## Mg31PoTe24S8 [Cm]
HSEsol results
cell volume (128 atoms): 3876 Å³

## TaPd3 [P21/m]
DFT (PBEsol) results
cell volume: 239.1 Å³
number of atoms in the cell: 16

## MnFe [P4/mmm]
DFT-LDA results
cell volume: 19.67 Å³
number of formula units Z: 1

## InSbSeTe2 [C2/m]
rVV10 results
cell volume: 630.3 Å³
number of formula units Z: 4

## LiTh2N3 [P-3m1]
r2SCAN meta-GGA results
cell volume: 95.82 Å³
number of formula units Z: 1

## Bi3AsSe3 [P21/m]
r2SCAN+rVV10 results
cell volume: 416.2 Å³
number of atoms in the cell: 14

## L12 PdAu3
DFT (PBE) results
cell volume (Z = 1): 69.04 Å³

## HfRhAu2 [P4/mmm]
optB88-vdW results
cell volume: 69.11 Å³
number of atoms in the cell: 4
volume per atom: 17.28 Å³

## BiSb3P4S4 [P1]
rVV10 results
cell volume (Z = 1): 326.6 Å³

## PtPb2 [I4/mmm]
PBE+D3(BJ) results
cell volume: 144.8 Å³
number of formula units Z: 2

## CaAl2C2 [P-3m1]
r2SCAN meta-GGA results
cell volume (5 atoms): 64.89 Å³

## La6ZnCd3 [Amm2]
DFT (PBEsol) results
cell volume (20 atoms): 572.9 Å³

## Ag2Ga2S3Te [C2]
r2SCAN meta-GGA results
cell volume: 376.7 Å³
number of atoms in the cell: 16

## PdTe2 [Pa-3]
DFT (PBE) results
cell volume: 299.4 Å³
number of formula units Z: 4
volume per atom: 24.95 Å³

## YPtTiTe5 [P3]
r2SCAN+rVV10 results
cell volume (64 atoms): 1824 Å³

## Ru3Cu2Al5 [P4/mmm]
mBEEF results
cell volume: 130.1 Å³
number of atoms in the cell: 10